Calculated properties

With r2SCAN meta-GGA, we obtain for RhIn4 (P4/mmm) a width of the hyperbolic region of 0.00 eV and a mean interband ε″ (800–2500 nm) of 32. Calculations on betaII-trilithium vanadate (010) with r2SCAN+rVV10 yield an E_vac − E_VBM (semilocal DFT) of 6.73 eV and a surface electron affinity Eea calculated with a semilocal XC functional of 2.28 eV. Calculations on Mg on the Zn site in ordered Mg0.25Zn0.75S (I-42m) (Wyckoff position 4d (0, 0.5, 0.25), growth conditions most favorable for the defect) with r2SCAN with HSE06 band edges yield an E_form (EF at midgap) of 0.07 eV. Calculations on orthorhombic NiSi(011)/tetragonal HgCdTe2(001) [zincblende (100)] with r2SCAN+rVV10 with HSE06 band edges (remark: this method failed a lab check: a barrier's change between two metals on one substrate) yield an n-SBH of -0.277 eV and a p-SBH of 0.709 eV. Calculations on the (40-1) surface of Mn3Pd7 (C2/m) with r2SCAN+rVV10 yield an E_surf of 2.1 J/m^2. Calculations on F2OTe (P21) with r2SCAN meta-GGA (remark: signs depend on the cell's orientation) yield a piezoelectric coefficient e14 of -0.16 C/m2, a piezoelectric coefficient e16 of 0.22 C/m2, a piezoelectric coefficient e21 of 0.20 C/m2, a piezoelectric coefficient e22 of -0.45 C/m2, a piezoelectric coefficient e23 of 0.16 C/m2 and a piezoelectric coefficient e25 of -0.38 C/m2. With r2SCAN+rVV10, we obtain for C15 NdMg2(110) on top of tetragonal ZrH2(101) an ideal work of separation (W_sep) of 1.74 J/m^2, a smallest cross-interface atomic separation of 2.04 Å and a ΔΦ (NdMg2 relative to ZrH2) of -0.56 eV. Calculations on Cl4InU (C2/c) with r2SCAN+U yield an electron m* at 10° relative to the a–b plane normal of 3.3 m₀, a me* along b of 4.5 m₀ and an electron effective mass along a direction 10° from [100] of 5.9 m₀. With r2SCAN meta-GGA, we obtain for Ge2IrNiY (I-4m2) a volume per atom of 17 A^3/atom. Calculations on Ga3MgSn (Pmmn) with r2SCAN meta-GGA yield a ΔHf of 0.1 eV per atom. Calculations on Zr5Ga2Sn (I4/mcm) with r2SCAN meta-GGA yield a net spin magnetic moment including spin–orbit interaction of 3.82 μB per formula unit. Calculations on P2PtS6 (001) (C2) (terminated by 3 S, with P beneath, from the bulk band edges) with r2SCAN+rVV10 yield a surface electron affinity (EA) of 5.1 eV. Calculations on As2Ba2Zn (011) (Ibam) (As-terminated, with Ba beneath) with r2SCAN+rVV10 yield a displacement of surface arsenic atoms away from the middle of the slab of -0.01 Å. Calculations on AlO12P2STa (Cc) with r2SCAN meta-GGA yield a NN S–O separation of 1.45 Å, a NN P–O separation of 1.49 Å, a NN Al–O separation of 1.84 Å and a NN Ta–O separation of 1.89 Å. Calculations on AuCuNiO4 (Imma) (T = 600 K) with r2SCAN+U (remark: metallic, and in good metals electrons carry most of the heat; the lattice part leaves out scattering by electrons, so may be too high) yield an a-axis κph within one 100 nm crystallite of 2.6 W/(m·K), a κL along b in a single 100 nm grain of 3.1 W/(m·K) and a lattice thermal conductivity along the c axis within a single 100 nm grain of 2.7 W/(m·K). Calculations on Li6PO5Br (F-43m) with r2SCAN meta-GGA yield a lowest q = 0 optical phonon frequency ν_opt (minus sign if imaginary) of 87.77 cm-1, a direction-averaged optical dielectric constant of 2.732, an isotropically averaged refractive index n(λ → ∞) of 1.653 and a birefringence (ne − no) of 0.000.